{"formula": "orthorhombic Al2Pd5Ni", "sg": "Pbam, #55", "xc": "DFT-r2SCAN", "E above hull [meV atom⁻¹]": 55, "E_coh [eV per atom]": 4.63, "DOS at the Fermi level [per eV per atom]": 0.49, "unrenormalised electronic heat capacity coefficient [mJ/(mol K²)]": 9.28, "mass per unit volume [g/cm^3]": 9.56}
{"formula": "Fe6BP", "sg": "C2", "xc": "DFT-r2SCAN", "E above hull [meV atom⁻¹]": 21, "E_coh [eV per atom]": 4.90, "DOS at the Fermi level [per eV per atom]": 0.53, "unrenormalised electronic heat capacity coefficient [mJ/(mol K²)]": 10.00, "mass per unit volume [g/cm^3]": 7.33}
{"formula": "RuPdPt4", "sg": "P4/mmm", "xc": "DFT-r2SCAN", "E above hull [meV atom⁻¹]": 7, "E_coh [eV per atom]": 5.54, "DOS at the Fermi level [per eV per atom]": 1.27, "unrenormalised electronic heat capacity coefficient [mJ/(mol K²)]": 17.94, "mass per unit volume [g/cm^3]": 18.35, "E_form (SOC) [eV per atom]": -0.023}
{"formula": "La2PtZn3Ge4", "sg": "P-4m2", "xc": "DFT-r2SCAN", "E above hull [meV atom⁻¹]": 49, "E_coh [eV per atom]": 3.99, "DOS at the Fermi level [per eV per atom]": 0.31, "unrenormalised electronic heat capacity coefficient [mJ/(mol K²)]": 7.2, "mass per unit volume [g/cm^3]": 8.14, "E_form (SOC) [eV per atom]": -0.638}
{"formula": "hexagonal Cs3B6H12Se4Br", "sg": "P63mc, #186", "xc": "DFT-r2SCAN", "vib. entropy (50 K) [J/(mol K)]": 114, "vib. entropy (100 K) [J/(mol K)]": 231, "vib. entropy (200 K) [J/(mol K)]": 398, "vib. entropy (298 K) [J/(mol K)]": 523, "vib. entropy (600 K) [J/(mol K)]": 814, "vib. entropy (1000 K) [J/(mol K)]": 1076}
{"formula": "CaLaCuAl", "sg": "F-43m", "xc": "DFT-r2SCAN", "E above hull [meV atom⁻¹]": 120, "E_coh [eV per atom]": 3.55, "DOS at the Fermi level [per eV per atom]": 0.75, "unrenormalised electronic heat capacity coefficient [mJ/(mol K²)]": 7.08, "mass per unit volume [g/cm^3]": 4.41}
{"formula": "hexagonal zinc selenide (ZnSe)", "case": "at 1 GPa", "measured": "ZnSe (α, F-43m) at ambient pressure: standard entropy 71.94 J/(mol K) (298.15 K)", "xc": "DFT-PBEsol", "standard entropy at 298.15 K [J/(mol K)]": 72.26}
{"formula": "amorphous Si79Li21 oxide", "xc": "r²SCAN+rVV10", "remark": "a learned potential made the glass", "phonon contribution to the entropy at 300 K [k_B per atom]": 1.73, "zero-point energy (ZPE) [meV atom⁻¹]": 101}
{"formula": "Sc2Zn", "sg": "Cmcm", "xc": "DFT-r2SCAN", "E above hull [meV atom⁻¹]": 44, "E_coh [eV per atom]": 3.43, "DOS at the Fermi level [per eV per atom]": 1.03, "unrenormalised electronic heat capacity coefficient [mJ/(mol K²)]": 7.29, "mass per unit volume [g/cm^3]": 4.20}
{"formula": "tetragonal BiSn3Sc2", "sg": "I41/amd, #141", "xc": "DFT-r2SCAN", "E above hull [meV atom⁻¹]": 82, "E_coh [eV per atom]": 3.79, "DOS at the Fermi level [per eV per atom]": 0.40, "unrenormalised electronic heat capacity coefficient [mJ/(mol K²)]": 5.64, "mass per unit volume [g/cm^3]": 7.34, "E_form (SOC) [eV per atom]": -0.428}
{"formula": "rhombohedral MoW4Ta2", "sg": "R-3m, #166", "case": "uniaxial strain ε = -0.8% along [0001]", "xc": "PBEsol+DMFT", "electronic specific-heat coefficient γ [mJ/(mol K²)]": 6.797}
{"formula": "tetragonal Sn2Pd9Fe", "sg": "P4/mmm, #123", "xc": "DFT-r2SCAN", "E above hull [meV atom⁻¹]": 17, "E_coh [eV per atom]": 4.38, "DOS at the Fermi level [per eV per atom]": 0.46, "unrenormalised electronic heat capacity coefficient [mJ/(mol K²)]": 13.1, "mass per unit volume [g/cm^3]": 11.18, "E_form (SOC) [eV per atom]": -0.365}
{"formula": "Pr3HfAs2F7", "sg": "P63cm", "xc": "a learned potential, harmonic, at constant volume, on a structure that the potential relaxed and DFT didn't", "harmonic vibrational heat capacity at T = 298 K using a machine-learning force field (MLFF) [J/(mol K)]": 290}
{"formula": "RhCu3", "sg": "I4/mmm", "xc": "PBEsol+DMFT", "electronic specific-heat coefficient γ [mJ/(mol K²)]": 6.060}
{"formula": "tetragonal SnAl4Au3Ac2", "sg": "P-4m2, #115", "xc": "DFT-r2SCAN", "E above hull [meV atom⁻¹]": 3, "E_coh [eV per atom]": 4.23, "DOS at the Fermi level [per eV per atom]": 0.34, "unrenormalised electronic heat capacity coefficient [mJ/(mol K²)]": 8.1, "mass per unit volume [g/cm^3]": 9.42, "E_form (SOC) [eV per atom]": -0.758}
{"formula": "monoclinic Cu7Ni3", "sg": "C2/m, #12", "xc": "DFT-r2SCAN", "E above hull [meV atom⁻¹]": 38, "E_coh [eV per atom]": 4.08, "DOS at the Fermi level [per eV per atom]": 0.51, "unrenormalised electronic heat capacity coefficient [mJ/(mol K²)]": 12.1, "mass per unit volume [g/cm^3]": 9.31}